Computed values

| compound | symmetry | theory | result |
|---|---|---|---|
| ZrSeTe | P3m1 | DFT-LDA | unit-cell volume (3 atoms) 76.85 Å³; volume per atom 25.62 Å³ |
| NbP | Cmcm | GGA-PBEsol | unit-cell volume (8 atoms) 119.4 Å³ |
| TaNbPt8 | P4/m | HSEsol+SOC | unit-cell volume 151.1 Å³; number of formula units Z 1 |
| Na2SnZrS4 | P2/m | AM05 | unit-cell volume (Z = 1) 173.4 Å³ |